r²SCAN predicts that tetragonal RaZnAsF (space group P4/nmm) has a vibrational free energy F_vib at T = 50 K of 25 meV atom⁻¹, a vibrational free energy F_vib at T = 100 K of 19 meV atom⁻¹, a vibrational free energy F_vib at T = 200 K of -4 meV atom⁻¹, a vibrational free energy F_vib at T = 298 K of -39 meV atom⁻¹, a vibrational free energy F_vib at T = 600 K of -190 meV atom⁻¹ and a vibrational free energy F_vib at T = 1000 K of -449 meV atom⁻¹.